Computed values

We ran PBE on cubic perovskite NdCoO3 (remark: not the ground state) and found that its conventional cell volume is 54.57 Å³, its number of formula units Z is 1 and its volume per atom is 10.91 Å³.
We ran r2SCAN on TaNbW2 [P4/mmm] and found that its unit cell volume is 67.16 Å³, its number of formula units Z is 1 and its volume per atom is 16.79 Å³.